DFT results

compound; space group; case; theory; result; expt.
orthorhombic K2 Pt1 Te1; Cmcm; -; r2SCAN; "density 5.40 g/cc; decomposition energy (negative if stable) 157 meV/atom; atomization energy per atom 3.18 eV/atom"; -
Cs2Bi2O5; P4/mmm; -; r2SCAN; "density 7.10 g/cc; decomposition energy (negative if stable) 89 meV/atom; atomization energy per atom 3.48 eV/atom; density of states at the Fermi level 0.12 per eV per atom"; -
RbIn3Sn; I4mm; -; r2SCAN; "density 5.74 g/cc; decomposition energy (negative if stable) -9 meV/atom; atomization energy per atom 2.49 eV/atom; density of states at the Fermi level 0.22 per eV per atom"; -
cubic Fe2 Ge1 O4; Fd-3m; -; r²SCAN+U; "density 5.50 g/cc; decomposition energy (negative if stable) -43 meV/atom"; density 5.51 g/cm³ (spinel, calculated from cell)
tetragonal Ni2 P2 U1; I4/mmm; -; r2SCAN; "density 9.66 g/cc; decomposition energy (negative if stable) 59 meV/atom; atomization energy per atom 5.20 eV/atom; density of states at the Fermi level 0.48 per eV per atom"; -
zincblende GaAs; -; biaxial ε∥ = -1.2%, (001) plane; PBEsol; "density 5.369 g/cc; mean NN distance 2.440 angstrom; distance from gallium to the closest atom in its first coordination shell 2.440 angstrom; largest Ga–ligand distance in the first coordination shell 2.440 angstrom; out-of-plane strain normal to (001) 1.071 %"; unstrained GaAs (cubic, F-43m): density 5.318 g/cm³ (300 K)
tetragonal As2 Li2 Si1; I-42d; -; r²SCAN+rVV10; "density 3.27 g/cc; decomposition energy (negative if stable) 37 meV/atom; atomization energy per atom 3.33 eV/atom"; -
cubic KTaO3; -; -; r2SCAN; density 7.00 g/cc; density 7.013 g/cm³ (perovskite type, X-ray cell volume)
Cs3ZnGaO4; P212121; -; r2SCAN; "density 5.21 g/cc; decomposition energy (negative if stable) -32 meV/atom; atomization energy per atom 3.69 eV/atom"; -
K2RhF6; P-3m1; -; r2SCAN; "density 3.76 g/cc; decomposition energy (negative if stable) -81 meV/atom; atomization energy per atom 3.84 eV/atom"; -
Sr2TlGa; Fm-3m; -; r2SCAN; "density 5.93 g/cc; atomization energy per atom 2.57 eV/atom"; -
monoclinic Ir2 Pa2 Y3; C2; -; r2SCAN; "density 10.15 g/cc; decomposition energy (negative if stable) 75 meV/atom; atomization energy per atom 6.19 eV/atom; density of states at the Fermi level 1.19 per eV per atom"; -
trigonal Al2 Ca1 Si2; P-3m1; -; PBE; "density 2.35 g/cc; decomposition energy (negative if stable) -68 meV/atom; atomization energy per atom 3.88 eV/atom; density of states at the Fermi level 0.14 per eV per atom"; -
trigonal Bi2 Li1 Na2 Nd1; P3m1; -; r²SCAN+rVV10; density 6.34 g/cc; -
tetragonal Al1 In1 S2; I4/mcm; -; r²SCAN+rVV10; "density 3.76 g/cc; decomposition energy (negative if stable) 80 meV/atom; atomization energy per atom 4.07 eV/atom"; -
RbCrF3; P3121; -; r²SCAN+U; density 4.24 g/cc; -